DFT results

With r2SCAN meta-GGA, we obtain for Nb4CoSi (I422, tetragonal) a unit cell volume of 190.9 Å³ and a number of atoms in the cell of 12.
Calculations on Cu2RhTiO6 (P-1, triclinic) with r2SCAN meta-GGA yield a unit cell volume (40 atoms) of 416.8 Å³.
Calculations on InGa2AlP4 (Amm2, orthorhombic) with r2SCAN meta-GGA yield a unit cell volume (16 atoms) of 346.4 Å³.
With HSE06 hybrid DFT, we obtain for K2HgSe2 (C2/m, monoclinic) a cell volume of 389.5 Å³ and a number of atoms in the cell of 10.
Calculations on HfPtNiCu (Pmmm) with DFT (PBEsol) yield a cell volume of 56.58 Å³ and a number of atoms in the cell of 4.
Calculations on ZrNbMnFe (F-43m) with r2SCAN meta-GGA yield a volume of the unit cell of 238.6 Å³ and a number of formula units Z of 4.
Calculations on Tl2SBr2Cl4 (I4/mmm, tetragonal) with LC-ωPBE yield a unit-cell volume (Z = 2) of 503.0 Å³ and a volume per atom of 27.95 Å³.
With DFT (PBEsol), we obtain for CaSn3 (Pm-3m, cubic) a unit cell volume (4 atoms) of 103.1 Å³.
With PET-OMat-S (machine-learned potential), we obtain for UWN4 (P4/mmm, tetragonal) a cell volume of 66.14 Å³ and a number of atoms in the cell of 6.
Calculations on NdCu2GeP (I4mm) with MS-B86bl yield a volume of the conventional unit cell of 164.7 Å³ and a number of atoms in the cell of 10.
Calculations on CeY2In3 (P4/mmm, tetragonal) with PBEsol+U yield a unit cell volume of 153.5 Å³ and a number of formula units Z of 1.
With DFT (PBE), we obtain for KBiTi2O6 (I4mm, tetragonal) a conventional cell volume of 282.0 Å³ and a number of atoms in the cell of 20.
With DFT (PBEsol), we obtain for NiCu15 (P-6m2) a unit cell volume of 180.1 Å³, a number of formula units Z of 1 and a volume per atom of 11.26 Å³.
With r2SCAN meta-GGA, we obtain for AgZn2InSe4 (I-42m) a unit cell volume (Z = 2) of 404.1 Å³ and a volume per atom of 25.26 Å³.
Calculations on MgSb2F12 (P-1) with r²SCAN+D3(BJ) yield a unit cell volume of 194.3 Å³ and a number of formula units Z of 1.
Calculations on LuTe (P4/nmm, tetragonal) with r²SCAN+SOC yield a volume of the conventional unit cell (Z = 2) of 109.1 Å³ and a volume per atom of 27.26 Å³.
Calculations on VPbO2 (R-3m, rhombohedral) with HSE06 hybrid DFT yield a unit cell volume (hexagonal axes) of 173.0 Å³, a number of formula units Z of 3 and a volume per atom of 14.41 Å³.
Calculations on Pb2STe (C2/m, monoclinic) with DFT (PBEsol) (remark: doubtful: it relaxed to a cell whose proportions differ from the given one's by over 8%) yield a conventional cell volume of 468.4 Å³ and a number of formula units Z of 4.
Calculations on YZnSi (I41md, tetragonal) with HISS yield a cell volume V (Z = 4) of 235.9 Å³ and a volume per atom of 19.66 Å³.
Calculations on Rb32AcTi7O31F (P1, triclinic) with r²SCANh yield a volume of the conventional unit cell (Z = 1) of 1574 Å³.
With DFT-LDA, we obtain for Sc2PSe (C2/m) a volume of the conventional unit cell of 146.2 Å³ and a number of formula units Z of 2.
With r²SCAN+rVV10, we obtain for Th2IrTe (P63/mmc, hexagonal) a unit cell volume (8 atoms) of 233.6 Å³.
Calculations on NiGeS (Pca21, orthorhombic) with r2SCAN meta-GGA yield a volume of the unit cell (12 atoms) of 177.5 Å³.
Calculations on Rb2LiSbF6 (Fm-3m, cubic) with PET-MAD-S 1.6+D3(BJ) (machine-learned potential) yield a volume of the conventional unit cell of 615.0 Å³ and a number of formula units Z of 4.
Calculations on BaPdSe2 (Cmcm) with WC yield a unit cell volume of 445.9 Å³ and a number of formula units Z of 4.
Calculations on Ga3(NO2)4(NO3)16As (I-4, tetragonal) with HSE06+D3 yield a unit cell volume (160 atoms) of 2122 Å³.
Calculations on Ta2MoTc (Fm-3m, cubic) with DFT (PBE) yield a cell volume V of 263.8 Å³, a number of atoms in the cell of 16 and a volume per atom of 16.49 Å³.
Calculations on NiAs-type NiSb with PET-OMAD-S (machine-learned potential) yield a conventional cell volume (Z = 2) of 67.47 Å³.
With DFT (PBEsol), we obtain for Ag2Ga3 (P-3m1, trigonal) a unit cell volume of 91.44 Å³ and a number of atoms in the cell of 5.
With r²SCAN+U, we obtain for CuV2O6 (C2/c, monoclinic) a unit cell volume of 402.5 Å³, a number of atoms in the cell of 36 and a volume per atom of 11.18 Å³.
Calculations on Nb2Te (P4/nmm, tetragonal) with HSE06+D3(BJ) yield a unit cell volume of 117.6 Å³ and a number of formula units Z of 2.
With r2SCAN meta-GGA, we obtain for LiTaF6 (P42/mcm, tetragonal) a unit cell volume (Z = 2) of 192.0 Å³ and a volume per atom of 12.00 Å³.